{"formula": "HF with trifluoroacetic acid, 160 °C, 1500 Pa", "xc": "B3LYP-D3(BJ) saddle energies with OrbMol vibrations in Eyring rates", "remark": "the pressure is the additive's, beside 1,000 Pa of HF", "fractional contribution of the additive to the nitride etch rate": 0.99, "log₁₀ of the etch rate R_nitride in nm·min⁻¹": -1.17, "log10 of the selectivity toward nitride": 6.76}